First-principles data

- MgCd2S3 (magnesium cadmium sulfide) (Cmc21): Boltzmann transport with scattering in proportion to the density of states (r2SCAN's bands fitted to HSE06's, with spin-orbit coupling) p-type Seebeck coefficient S (p = 10²¹ cm⁻³, T = 600 K, τ⁻¹ ∝ DOS) 91 μV/K